- Al₃Ti₆C₂N (space group #8): DFT (r2SCAN) mean bond length at the N site for 6-fold coordination 2.077 Å, mean bond length at the C site for 6-fold coordination 2.097 Å